DFT results

r2SCAN meta-GGA predicts that the Zr-Mn-Pd compound ZrMn$_{2}$Pd$_{8}$ in C2/m has a net moment of 0.00 μB per atom.

r2SCAN meta-GGA gives the Ba-Sr-Pd-Sn compound BaSrPd$_{4}$Sn$_{2}$ in P$\bar{6}$m2 an interband ε2 (3 eV) of 5.4 and an interband ε2 (5 eV) of 5.5.

HSE06 hybrid DFT predicts that Rb2S in Fm-3m (on the lattice of K2S) has a computed band gap of 3.21 eV.

r2SCAN meta-GGA predicts that Ti$_{5}$Ga$_{2}$Sb (titanium gallium antimonide) in I4/mcm has a net moment of 0.24 μB per atom.

r2SCAN meta-GGA gives the Ca-Ag-Pb-Sn compound Ca$_{2}$Ag$_{2}$PbSn$_{3}$ in Cm (under an applied pressure of 0.5 GPa) a density of states within about 0.2 eV of the Fermi level of 0.300 states/eV per atom.

SCAN+rVV10 predicts that a neutral Co-on-Ti antisite in TiMnIr2Co2Al2 in P-4m2 (32-atom cell, from the pure elements) (remark: doubtful: it includes the strain energy of another functional's geometry) has a defect formation energy of 2.45 eV.

r2SCAN + SOC predicts that NaTlO$_{2}$ (sodium thallium oxide) in R$\bar{3}$m (remark: The undoped crystal's own electrons and holes change the coefficient by 10 μV/K or more up to 10¹⁹ per cm³ at 900 K, and the second set's often at heavier doping and lower temperature too. Those values hang on the gap, and on giving electrons and holes the same relaxation time. r2SCAN usually makes a gap too narrow. HSE06 gives these bands a gap of 1.80 eV) has a undoped Seebeck coefficient (600 K) of -704 μV/K and a undoped Seebeck coefficient (900 K) of -461 μV/K.

r2SCAN meta-GGA predicts that the Hf-Ta-Ni compound Hf$_{2}$TaNi$_{9}$ in P4/mmm has a resistivity times mean free path along worst axis of 29.7 ×10⁻¹⁶ Ω m².

r2SCAN meta-GGA gives Sc6Co5Ga in Immm a field gradient Vzz (Ga) of 0.78 ×10²¹ V/m², a field gradient's asymmetry (Ga) of 0.74, a quadrupole coupling size (Ga) of 3.21 MHz and a highest NQR line (Ga) of 1.75 MHz.

r2SCAN meta-GGA gives the (111) facet of V-Co compound VCo$_{3}$ in Pm$\bar{3}$m (VCo$_{3}$-terminated, with VCo$_{3}$ beneath) a surface energy of 2.41 J/m².

DFT (PBEsol) gives LaIrZn in P-6m2 (+0.8% uniaxial strain along [1-100]) a lowest optical phonon at the zone centre (negative if imaginary) of 69.59 cm⁻¹.

r2SCAN meta-GGA predicts that TiCoZn in Cmcm has a largest spin moment within a sphere of 0.72 μB.

r2SCAN meta-GGA predicts that SrAgAs (strontium silver arsenide) in P2$_{1}$/m has a states at the Fermi level of 0.001 per eV per atom.

r2SCAN meta-GGA gives Y$_{3}$PtAl$_{3}$Si$_{2}$ (yttrium platinum aluminum silicide) in P$\bar{6}$2m a field gradient Vzz (Y) of -1.31 ×10²¹ V/m², a field gradient's asymmetry (Y) of 0.95, a field gradient Vzz (Al) of -1.71 ×10²¹ V/m², a field gradient's asymmetry (Al) of 0.26, a quadrupole coupling size (Al) of 6.08 MHz and a highest NQR line (Al) of 1.80 MHz.

HSEsol predicts that Pt$_{5}$S$_{3}$Se$_{5}$Te$_{2}$ in P3m1 ((0001) biaxial strain, ε$_{∥}$ = -3%, ε$_{⊥}$ = 0) has a computed band gap of 0.00 eV.

r2SCAN meta-GGA gives LuRu2Si2 in I4/mmm a field gradient Vzz (Lu) of -21.2 ×10²¹ V/m², a field gradient's asymmetry (Lu) of 0.00, a quadrupole coupling size (Lu) of 1792 MHz, a highest NQR line (Lu) of 384 MHz, a field gradient Vzz (Ru) of 6.29 ×10²¹ V/m² and a field gradient's asymmetry (Ru) of 0.00.

HSE06 hybrid DFT predicts that Li3CeTh2Se6 in C2/m has a computed band gap of 0.00 eV.

r2SCAN with HSE06 band edges predicts that Ta$_{2}$B deposited on Si(001) (remark: this method failed its lab check) has an electron barrier of 0.33 eV and a hole barrier of 0.79 eV.

MACE-MPA-0 (machine-learned potential) gives LuO$_{6}$PdYZn in R3 a transverse speed of sound in a polycrystal of 2.477 km/s and an elastic Debye temperature of 358.0 K.

r2SCAN meta-GGA predicts that the Ba-Pd-In-Ga compound Ba$_{2}$PdIn$_{4}$Ga$_{3}$ in P$\bar{4}$m2 has an electrons per atom (filled shells, In 5p) of 2.2, a band centre from the Fermi level (filled shells, In 5p) of -2.99 eV, an electrons per atom (filled shells, Ga 4s) of 1.2, a band centre from the Fermi level (filled shells, Ga 4s) of -6.29 eV, an electrons per atom (filled shells, Ga 4p) of 2.4 and a band centre from the Fermi level (filled shells, Ga 4p) of -2.77 eV.

r2SCAN meta-GGA predicts that the Hf-Rh-Ga compound HfRh$_{4}$Ga$_{3}$ in P4/mmm has a field gradient Vzz (Hf) of -3.50 ×10²¹ V/m², a field gradient's asymmetry (Hf) of 0.00, a quadrupole coupling size (Hf) of 285 MHz, a highest NQR line (Hf) of 61.1 MHz, a field gradient Vzz (Rh) of -2.24 ×10²¹ V/m² and a field gradient's asymmetry (Rh) of 0.28.

r2SCAN meta-GGA gives Sr2Nb5O9 in P4/mmm an elongation of the equilibrium shape of 1, a flatness of the equilibrium shape of 1.153, a share of the equilibrium shape on its main form of face of 41 %, a mean surface energy of the equilibrium shape of 1.37 J/m², a formation energy of a 5 nm particle of -2.641 eV per atom and a sphericity of the equilibrium shape of 0.89.

r2SCAN meta-GGA predicts that the Y-Ru-Au compound Y$_{3}$RuAu$_{2}$ in P4/mmm has a reflectance (450 nm) of 38 %, a reflectance (550 nm) of 53 %, a reflectance (633 nm) of 50 % and a reflectance (650 nm) of 51 %.

r2SCAN meta-GGA gives the Ru-Ir compound Ru$_{2}$Ir in Cm a unscreened plasma energy of free electrons of 7.85 eV, a least unscreened plasma energy over polarisations of 7.30 eV, a lowest plasmon of 10.84 eV, a sunlight absorbed by an opaque piece of 28 %, a daylight through a 10 nm film of 6 % and a width of hyperbolic range of 0.00 eV.

r2SCAN+rVV10 with HSE06 band edges predicts that a Ti-for-Nb substitution (TiNb) in AgCu$_{2}$NbSe$_{4}$ (silver copper niobium selenide) in P$\bar{4}$2m has a transition level above valence band (0/-1) of 0.23 eV and a transition level below conduction band (0/-1) of 1.79 eV.

r2SCAN meta-GGA predicts that Cr$_{2}$Th$_{3}$N$_{6}$ (chromium thorium nitride) in I4/mmm has a density of 10.15 g/cm³, an energy above competing phases of 9 meV/atom, a cohesive energy of 6.35 eV/atom and a states at Fermi level of 0.24 per eV per atom.

r2SCAN+rVV10 with HSE06 band edges predicts that Fm-3m Ag(111) on P2/c InTaO4(010) (remark: this method failed a lab check: a barrier's change between two metals on one substrate) has an electron barrier of 2.02 eV and a hole barrier of 3.34 eV.

DFT (PBEsol) predicts that the Ta-Ir-Cu compound TaIrCu$_{4}$ in F$\bar{4}$3m has an energy of formation of -0.15 eV per atom.

r2SCAN meta-GGA gives the Ca-Ir-In-Ga compound Ca$_{2}$Ir$_{2}$In$_{3}$Ga in Cm an elastic constant (C44) of 65.1 GPa, an elastic constant (C55) of 36.2 GPa, an elastic constant (C66) of 31.9 GPa, an elastic constant (C15) of -2.1 GPa, an elastic constant (C25) of 0.9 GPa and an elastic constant (C35) of -3.9 GPa.

r2SCAN+rVV10 predicts that C$_{14}$H$_{18}$N$_{2}$OS in P$\bar{1}$ has an energy of formation of -0.11 eV per atom.

r2SCAN+U predicts that Cs$_{2}$LiMnO$_{4}$ (cesium lithium manganese oxide) in Cmc2$_{1}$ has a field gradient Vzz (Li) of 0.114 ×10²¹ V/m², a field gradient's asymmetry (Li) of 0.23, a quadrupole coupling size (Li) of 0.110 MHz, a highest NQR line (Li) of 0.055 MHz, a field gradient Vzz (Mn) of -0.80 ×10²¹ V/m² and a field gradient's asymmetry (Mn) of 0.17.

r2SCAN meta-GGA gives NbAsO4 in Pna21 a net moment of 0.00 μB per atom.